First-principles data

r2SCAN + spin-orbit coupling predicts that p-type conduction in tetragonal YbClF (#129) (remark: The undoped crystal's own electrons and holes change the coefficient by 10 μV/K or more up to 10¹⁹ per cm³ at 300 K, up to 10²¹ at 600 K and up to 10²¹ at 900 K, and the second set's often at heavier doping and lower temperature too. Those values, of which some even have their sign reversed, hang on the gap, and on giving electrons and holes the same relaxation time. r2SCAN usually makes a gap too narrow. HSE06 gives these bands a gap of 2.61 eV; The holes are so heavy that they may hop rather than move in bands, which the calculation assumes) has a S at carrier concentration 1e+18 cm⁻³ and T = 300 K of -28 μV K⁻¹, a S at carrier concentration 1e+19 cm⁻³ and T = 300 K of 796 μV K⁻¹, a S at carrier concentration 1e+20 cm⁻³ and T = 300 K of 619 μV K⁻¹ and a S at carrier concentration 1e+21 cm⁻³ and T = 300 K of 421 μV K⁻¹. r2SCAN + spin-orbit coupling predicts that p-type conduction in indium mononitride (InN) (remark: The undoped crystal's own electrons and holes change the coefficient by 10 μV/K or more up to 10¹⁹ per cm³ at 300 K, up to 10²⁰ at 600 K and up to 10²⁰ at 900 K, and the second set's often at heavier doping and lower temperature too. Those values, of which some even have their sign reversed, hang on the gap, and on giving electrons and holes the same relaxation time. r2SCAN usually makes a gap too narrow. HSE06 gives these bands a gap of 0.68 eV) has a S at carrier concentration 1e+18 cm⁻³ and T = 300 K of -78 μV K⁻¹, a S at carrier concentration 1e+19 cm⁻³ and T = 300 K of 275 μV K⁻¹, a S at carrier concentration 1e+20 cm⁻³ and T = 300 K of 229 μV K⁻¹ and a S at carrier concentration 1e+21 cm⁻³ and T = 300 K of 80 μV K⁻¹. r2SCAN + spin-orbit coupling predicts that CB electrons in hexagonal KSnSb (#186) (remark: The undoped crystal's own electrons and holes change the coefficient by 10 μV/K or more up to 10¹⁸ per cm³ at 600 K and up to 10¹⁹ at 900 K, and the second set's often at heavier doping and lower temperature too. Those values hang on the gap, and on giving electrons and holes the same relaxation time. r2SCAN usually makes a gap too narrow. HSE06 gives these bands a gap of 0.64 eV) has a S at carrier concentration 1e+18 cm⁻³ and T = 300 K of -496 μV K⁻¹, a S at carrier concentration 1e+19 cm⁻³ and T = 300 K of -301 μV K⁻¹, a S at carrier concentration 1e+20 cm⁻³ and T = 300 K of -128 μV K⁻¹ and a S at carrier concentration 1e+21 cm⁻³ and T = 300 K of -36 μV K⁻¹. r2SCAN + spin-orbit coupling predicts that holes in KAuSe2 (P4/mbm) (remark: The undoped crystal's own electrons and holes change the coefficient by 10 μV/K or more up to 10¹⁹ per cm³ at 900 K, and the second set's often at heavier doping and lower temperature too. Those values, of which some even have their sign reversed, hang on the gap, and on giving electrons and holes the same relaxation time. r2SCAN usually makes a gap too narrow. HSE06 gives these bands a gap of 1.60 eV) has a S at carrier concentration 1e+18 cm⁻³ and T = 300 K of 582 μV K⁻¹, a S at carrier concentration 1e+19 cm⁻³ and T = 300 K of 384 μV K⁻¹, a S at carrier concentration 1e+20 cm⁻³ and T = 300 K of 194 μV K⁻¹ and a S at carrier concentration 1e+21 cm⁻³ and T = 300 K of 67 μV K⁻¹.